Computed values

## ordered ZnS0.2Se0.8 [#119]
Stillinger-Weber (force field) results
polycrystalline shear modulus in the Voigt-Reuss-Hill approximation: 29.88 GPa
isotropic Young's modulus in the Voigt–Reuss–Hill (VRH) scheme: 78.49 GPa
elastic constant C11: 108.1 GPa
elastic constant C12: 45.33 GPa
elastic constant C13: 55.08 GPa
elastic constant C33: 104.3 GPa

## Sn6PTe3S2 [#12]
r²SCAN+rVV10 results
C11: 91.5 GPa
C12: 31.3 GPa
C13: 44.1 GPa
C22: 83.2 GPa
C23: 41.0 GPa
C33: 78.2 GPa